Formula  Method  Remark  Result
SiO2(101) [P4_12_12]/trigonal AlPO4(0001) heterojunction  r²SCAN+rVV10 with HSE06 band edges  -  VBO (SiO2 − AlPO4) -2.77 eV; CBO (SiO2 − AlPO4) -3.06 eV
P3121 Se(10-10) on C2/m In2Ge2O7(010)  r²SCAN+rVV10 with HSE06 band edges  -  VBO (Se − In2Ge2O7) 2.03 eV; CBO (Se − In2Ge2O7) -0.27 eV
tetragonal CuInS2(103)/tetragonal AgAlS2(103) heterojunction  r²SCAN+rVV10 with dielectric-dependent hybrid r²SCAN band edges  not checked against measurements  VBO (CuInS2 − AgAlS2) 1.28 eV; CBO (CuInS2 − AgAlS2) -1.37 eV
P63/mmc MoS2(0001) on C2/m In2Si2O7(110)  r²SCAN+rVV10 with HSE06 band edges  -  VBO (MoS2 − In2Si2O7) 2.81 eV; CBO (MoS2 − In2Si2O7) -0.523 eV